Computed values

Co3Fe5V8Ta8 (space group P422, no. 89)
functional: PBEsol
volume of the unit cell: 331.5 Å³
number of formula units Z: 1

Au3Ac3As4 (space group I-43d, no. 220)
functional: r2SCAN
unit cell volume (Z = 4): 1026 Å³

Ni2KS2 (space group I4/mmm, no. 139)
functional: r2SCAN
volume of the unit cell (Z = 2): 178.4 Å³
volume per atom: 17.84 Å³

Cd2MgSe3 (space group P21, no. 4)
functional: PET-OMAD-S (machine-learned potential)
cell volume V: 329.8 Å³
number of formula units Z: 2
volume per atom: 27.48 Å³

CsCl-type PdCa
functional: LDA
volume of the conventional unit cell (2 atoms): 39.96 Å³

Mg2Ca2Si3Ge3 (space group Pm, no. 6)
functional: LDA
unit cell volume: 223.1 Å³
number of formula units Z: 1

CuAuPd6 (space group P4/mmm, no. 123)
functional: HISS+SOC
unit cell volume (8 atoms): 119.0 Å³

ordered Cs2NaP0.5As0.5 (space group P-6m2, no. 187)
functional: PBEsol
unit cell volume: 303.2 Å³
number of atoms in the cell: 8
volume per atom: 37.90 Å³